First-principles data

Formula & Space group & Theory & Remark & Result \\
\hline
1T-iron(II) iodide & - & BLYP & it relaxed far from the starting structure & cell volume V (Z = 1) 172.0 Å³ \\
hexagonal Cs$_{2}$NbVS$_{4}$ & #187 & TM & - & cell volume V (8 atoms) 172.0 Å³; volume per atom 21.50 Å³ \\
rhombohedral HgCd$_{4}$S$_{2}$Se$_{3}$ & #160 & r2SCAN & - & cell volume V (hexagonal axes) 826.8 Å³; number of atoms in the cell 30 \\
orthorhombic zinc monoarsenide & - & r2SCAN & - & cell volume V 310.7 Å³; number of atoms in the cell 16 \\
tetragonal TlAgI$_{2}$ & #140 & r2SCAN & - & cell volume V 550.6 Å³; number of formula units Z 4; volume per atom 34.41 Å³ \\
tetragonal Zn$_{2}$SiSe$_{4}$ & #82 & r2SCAN+rVV10 & - & cell volume V 320.0 Å³; number of formula units Z 2 \\
tetragonal MnFeTe$_{2}$ & #115 & rev-vdW-DF2 & - & cell volume V (Z = 1) 86.19 Å³ \\
CsRb3C4N4 & Fmm2 & MACE-MPA-0 (machine-learned potential) & - & cell volume V 1319 Å³; number of formula units Z 4 \\